DFT results

Formula, Space group, System, Functional, Remark, Result
monoclinic TiP4O12, C2/c, -, r²SCAN shifted to the HSE06 gap, -, refractive index at long wavelengths 1.71; electronic permittivity 2.93; refractive index at 589 nm 1.75; birefringence at long wavelengths 0.088; birefringence at 589 nm 0.108; Abbe number 28
Ag2CdO4, I41/amd, at 300 K, r²SCAN, -, lattice thermal conductivity (a) 18 W/(m K); lattice thermal conductivity (b) 18 W/(m K); lattice thermal conductivity (c) 2.5 W/(m K)
Fe2Ni9Ga, P4/mmm, -, r²SCAN, "metallic, and in good metals electrons carry most of the heat", bulk over shear modulus 2.01; longitudinal sound speed 6.20 km/s; transverse sound speed 3.39 km/s; mean sound speed 3.78 km/s; Debye temperature 508 K; minimum lattice thermal conductivity 1.5 W/(m K)
monoclinic Be4Si3CN8, C2, -, DD-RSH-CAM, -, calculated band gap 5.9 eV
cubic Zn2AuSc, F-43m, -, r²SCAN, -, mean Bader charge (Sc) 1.56 e; mean Bader charge (Au) -1.41 e; mean Bader charge (Zn) -0.08 e
3R-copper gallium oxide, -, 600 K, r²SCAN, -, lattice thermal conductivity 12 W/(m K); isotopically pure lattice thermal conductivity 12 W/(m K); lattice thermal conductivity in 100 nm grains 7.5 W/(m K); lattice thermal diffusivity 3.3 mm²/s; isochoric heat capacity 3.53 MJ/(m³ K); heat capacity weighted anharmonic linewidth percent of frequency 4.3
monoclinic Al3Ni2Y2, C2/m, -, r²SCAN, -, states at the Fermi level 0.63 per eV per atom
Ta2Co5ZnB2, P4/mbm, -, r²SCAN, -, shear modulus 112 GPa; Young's modulus 289 GPa; Poisson ratio 0.29; density 11.4 g/cm³; hydrostatic bulk modulus 230 GPa; universal anisotropy index 1.3
trigonal Bi4PbTe7, P-3m1, positive charge carriers (holes), r²SCAN + SOC, "The undoped crystal's own electrons and holes change the coefficient by 10 μV/K or more up to 10¹⁹ per cm³ at 300 K, up to 10²⁰ at 600 K and up to 10²⁰ at 900 K, and the second set's often at heavier doping and lower temperature too. Those values hang on the gap, and on giving electrons and holes the same relaxation time. r2SCAN usually makes a gap too narrow. HSE06 gives these bands a gap of 0.07 eV", Seebeck coefficient at 600 K (doping 1e+19 per cm³) 77 μV/K; Seebeck coefficient at 600 K (doping 1e+20 per cm³) 162 μV/K
orthorhombic antimony tritelluride, Fdd2, -, r²SCAN+rVV10, -, states at the Fermi level 0.040 per eV per atom
rock-salt barium telluride, -, -, "diffusion Monte Carlo on cohesion (with LDA's fixed nodes, against r²SCAN+rVV10)", -, correction by diffusion Monte Carlo to the cohesive energy -0.18 eV per atom
cubic InPtBa2O6, Fm-3m, "phosphorus atom occupying an oxygen lattice site (P_{O}), 1-in-24 replacement", r²SCAN, -, lattice constant a 8.322 Å; mean distance from the doped site to its 2 nearest neighbours 2.241 Å; change in volume per atom 3.029 %
cubic AlPdNiTi, F-43m, -, r²SCAN, -, nearest neighbours (Ni–Al) 2.62 Å; nearest neighbours (Ti–Ni) 2.62 Å; nearest neighbours (Ti–Pd) 2.62 Å
SrZn3As3, P63/m, -, r²SCAN+rVV10, -, mean interband ε2 from 800 to 2500 nm 11
triclinic Er2(C2O4)(HPO3)2·4H2O, P-1, -, r²SCAN, -, electron effective mass 12.00 electron masses
hexagonal MnTi6Sb2, P-62m, -, r²SCAN, -, nearest neighbours (Ti–Mn) 2.46 Å; nearest neighbours (Ti–Sb) 2.83 Å